Compound; Symmetry; Method; Unit-cell volume [Å³]; Number of atoms in the cell; Volume per atom [Å³]
Zn3Sn2Te5; #12; DFT (PBEsol); 516.3; 20; 25.81